{"compound": "RhAs", "space_group": "Pnma", "method": "r²SCAN", "bulk modulus [GPa]": 172}
{"compound": "Cs2KZrOF5", "space_group": "I4mm", "method": "r²SCAN", "bulk modulus [GPa]": 37}
{"compound": "YIrGa6", "space_group": "P4/mmm", "method": "r²SCAN", "bulk modulus [GPa]": 98}
{"compound": "Am2OCl8", "space_group": "Immm", "method": "r2SCAN+rVV10", "bulk modulus [GPa]": 14}
{"compound": "A15 Mo3Ga", "method": "r²SCAN", "bulk modulus [GPa]": 244}
{"compound": "monoclinic K2Cu(SO4)2·6H2O", "space_group": "P21/c", "method": "r²SCAN", "bulk modulus [GPa]": 27}
{"compound": "BaGeV2O8", "space_group": "P-3", "method": "r²SCAN", "bulk modulus [GPa]": 39}
{"compound": "AgGa2AsTe2", "space_group": "I-4m2", "method": "PET-MAD-S 1.6 (machine-learned potential)", "bulk modulus [GPa]": 50}
{"compound": "rhombohedral P2 S6 Si1", "space_group": "R3", "method": "r2SCAN+rVV10", "bulk modulus [GPa]": 31}
{"compound": "trigonal B1 C1 N1", "space_group": "P-3m1", "method": "r²SCAN", "bulk modulus [GPa]": 390}
{"compound": "orthorhombic Mo4 Nb1 W3", "space_group": "Pmmm", "method": "r²SCAN", "bulk modulus [GPa]": 277}
{"compound": "triclinic C8H9BrOS", "space_group": "P-1", "method": "r2SCAN+rVV10", "bulk modulus [GPa]": 12}